compound & symmetry & functional & result \\
\hline
Au6Al & R-3 & optB86b-vdW & cell volume V (hexagonal axes, Z = 3) 363.1 Å³ \\
tetragonal bismuth ferrite & - & r2SCAN+rVV10 & volume of the conventional unit cell (Z = 1) 64.72 Å³ \\
B2 AlIr & No. 221 & PBEsol & unit-cell volume (Z = 1) 26.75 Å³; volume per atom 13.37 Å³ \\
boron subphosphide (B6P) & No. 166 & r2SCAN+rVV10 & unit cell volume (hexagonal axes) 365.4 Å³; number of formula units Z 6; volume per atom 8.700 Å³ \\
MgZn2(AsO4)2 & P21/c & HSE06 & volume of the conventional unit cell 348.1 Å³; number of formula units Z 2 \\
Cs2P4S11 & No. 5 & r2SCAN & cell volume V 952.7 Å³; number of formula units Z 2; volume per atom 28.02 Å³ \\
BiBrIn2 & No. 44 & PBEsol & unit cell volume 240.4 Å³; number of formula units Z 2; volume per atom 30.05 Å³ \\
Ca2CuAuSb2 & Pm & r2SCAN & cell volume V (24 atoms) 586.1 Å³; volume per atom 24.42 Å³ \\
V5O9 & P-1 & r2SCAN & volume of the conventional unit cell 151.2 Å³; number of formula units Z 1 \\
Mg2HgCdSe4 & P3 & PET-OMat-S+D3(BJ) (machine-learned potential) & unit-cell volume 658.8 Å³; number of formula units Z 3; volume per atom 27.45 Å³ \\
As2CaPd2 & No. 139 & PET-OMat-S (machine-learned potential) & volume of the conventional unit cell 194.7 Å³; number of formula units Z 2; volume per atom 19.47 Å³ \\
Pb3Se4Sn & No. 123 & GFN1-xTB (tight binding) & unit cell volume 200.0 Å³; number of formula units Z 1 \\
CoNbSi & No. 129 & MACE-MPA-0 (machine-learned potential) & cell volume 81.67 Å³; number of atoms in the cell 6 \\
delta-WN & P-6m2 & PBEsol & unit cell volume 20.12 Å³; number of atoms in the cell 2 \\
strontium scandate (SrSc2O4) & No. 227 & r2SCAN+D3(BJ) & unit cell volume (56 atoms) 785.6 Å³ \\
Al2AsGaSb2 & No. 119 & PET-OMAD-S+D3(BJ) (machine-learned potential) & cell volume V (Z = 2) 310.6 Å³ \\
LiH3Si2O6 & Fdd2 & MACE-MPA-0 (machine-learned potential) & volume of the conventional unit cell (Z = 16) 2027 Å³ \\
CaO2 & C2/c & r2SCAN & cell volume 147.7 Å³; number of formula units Z 4 \\
NbSe4W & No. 187 & PBE+D3(BJ) & unit cell volume 122.4 Å³; number of formula units Z 1 \\
C7Y4 & No. 14 & r2SCAN & conventional cell volume 318.8 Å³; number of atoms in the cell 22 \\
Sr3V2O8 & R-3m & PBEsol & unit cell volume (hexagonal axes, Z = 3) 540.0 Å³; volume per atom 13.85 Å³ \\
VSiSb & P4/nmm & LDA & volume of the conventional unit cell (6 atoms) 95.53 Å³ \\
Ru4SiV3 & No. 229 & r2SCAN & conventional cell volume 210.2 Å³; number of formula units Z 2 \\
europium hexaboride (EuB6) & No. 221 & vdW-DF3-opt2 & volume of the unit cell (Z = 1) 70.70 Å³; volume per atom 10.10 Å³ \\